First-principles data

boron nitride [P6̄m2], at a pressure of 3 GPa | rev-vdW-DF2 | ΔV/V -6.434 %
ordered Cd₀.₅Hg₀.₅S [P3m1], at a pressure of 4 GPa | PBEsol | ΔV/V -5.561 %